Calculated properties

BaSc₄Al₅ (space group P4/mmm) was studied in HSE06, where its calculated electronic band gap equals 0.0 eV.
Within r2SCAN+rVV10, Se-S-Ge-As glass (16 at.% S, 8 at.% Ge and 5 at.% As, balance Se) (remark: a learned potential made the glass) is found to have a ρ of 3.902 g cm⁻³, a Young's modulus (Y) of 12.299 GPa, an average coordination number of 2.210, a mean bond length of 2.332 angstrom and a ΔE_form of 0.003 eV/atom.
Li on Sr's site in Sr2Bi2O2S3 (space group C2/m) (in the growth that favours it most) was studied in r2SCAN with HSE06 band edges, where its formation energy (charge 0, Fermi level at VBM) equals 1.42 eV and its formation energy (charge -1, Fermi level at VBM) equals 1.43 eV.
Within r2SCAN, Na₃LiPt₂O₆ (space group C2/m) is found to have an average volume per atom of 11 Å3/atom.
Tl₂CdBr₄ (space group Pbam) was studied in r2SCAN+rVV10, where its n(Tl 6s) per atom summed over filled states equals 1.9, its barycentre of the filled part of the Tl 6s band referenced to the valence band edge Ev equals -3.51 eV, its n(Tl 6p) per atom summed over filled states equals 0.8, its n(Cd 4d) per atom summed over filled states equals 10, its barycentre of the filled part of the Cd 4d band referenced to the valence band edge Ev equals -7.45 eV and its n(Br 4p) per atom summed over filled states equals 5.5.
Ca₂YNi₉ (space group R-3m) was studied in r2SCAN, where its modulus of rigidity equals 57.2 GPa, its Young's modulus (Y) equals 149 GPa, its Poisson's ratio equals 0.30, its mass density equals 6.84 g cm⁻³, its bulk modulus B equals 125 GPa and its AU equals 0.22.
Within r2SCAN+U+rVV10, Hg₃FeO₂F₆ (space group R-3m) is found to have an average volume per atom of 14 Å3/atom.
Ra₂CeReO₆ (space group Fm-3m) was studied in r2SCAN+U, where its average volume per atom equals 16 Å3/atom.
Within r2SCAN, Ca2MgAu7 (space group P-4m2) is found to have a calculated SOC-corrected band gap of 0.00 eV.
C7H9Cl2GaN (space group C2/m) was studied in HSE06, where its calculated smallest direct gap equals 4.19 eV and its calculated SOC-corrected band gap equals 4.19 eV.
SrB₂S₄ (space group Cccm) was studied in r2SCAN, where its arithmetic mean of the Voigt and Reuss shear moduli equals 28.74 GPa, its aggregate Young's modulus Y (VRH) equals 71.99 GPa, its structural energy difference relative to the R-3 form equals -8.63 meV per atom, its polycrystalline Poisson's ratio ν (Hill average) equals 0.253 and its longitudinal wave speed cL in a polycrystal equals 5.498 km s⁻¹.
AgFeV2O7 (space group P-1) was studied in r2SCAN+U, where its C44 equals 54.0 GPa, its C55 equals 32.1 GPa, its C66 equals 32.7 GPa, its C14 equals 4.6 GPa, its C15 equals 2.7 GPa and its C16 equals 1.4 GPa.
Within r2SCAN, W₆CoMn₂Ni₃ (space group P4mm) (remark: doubtful) is found to have a R(589 nm) of 61.22 %, a n at 589 nm of 3.652, an extinction coefficient κ (λ = 589 nm) of 4.003, a n at 193 nm of 1.128 and an extinction coefficient κ (λ = 193 nm) of 3.082.
LaSc2Pt2 (space group I4/mmm) was studied in r2SCAN, where its dip position in the reflection spectrum equals 390 nm and its reflectance at the dip equals 32 %.
Within r2SCAN+rVV10 with HSE06 band edges, the P6₃/mmc yttrium fluorosulfide (10-10)/P-42₁m barium tritelluride (001) interface is found to have a valence band offset ΔEv (positive if lower in BaTe₃) of -1.05 eV and a conduction band offset ΔEc (positive if lower in BaTe₃) of 1.10 eV.
LaPd2P2 (space group P4/nmm) was studied in r2SCAN, where its B0 equals 131 GPa.
Within r2SCAN, the (100) surface plane of zinc aluminate spinel (space group Fd-3m) is found to have a surface energy σ of 1.7 J/m^2.
Within r2SCAN, Ca₂RhPd₃As₄ (space group P-4m2) is found to have an ε2^inter(3 eV) of 8.1 and an ε2^inter(5 eV) of 7.2.
Within r2SCAN with HSE06 band edges, a Eu substitutional on Ca (Eu_Ca) in CaZnOS (calcium zinc oxysulfide) (space group P6₃mc) is found to have an emission FWHM at room temperature for electron capture in charge state +1 of 0.48 eV.
CuSbF₇ (space group Imma) was studied in r2SCAN+U, where its E above hull equals 0.0 meV per atom, its mass density equals 3.75 g cm⁻³ and its DFT+SOC formation energy equals -2.285 eV/atom.
Y₄InSnO (space group Cmcm) was studied in r2SCAN, where its site-projected magnetic moment of In equals -0.04 μ_B.
Within r2SCAN, Hf₂FeCu (space group Fm-3m) is found to have a CIE L* of 75, a CIE 1976 a* coordinate of 1, a b* value of 5 and a C*ab of 5.
CuAlBrCl₃ (space group P1) was studied in r2SCAN+rVV10, where its barycentre of the filled part of the Cl 3p band referenced to the valence band edge Ev equals -4.11 eV.
MgAg5Zn (space group P4/mmm) was studied in r2SCAN, where its ΔEf equals 0.0 eV/atom.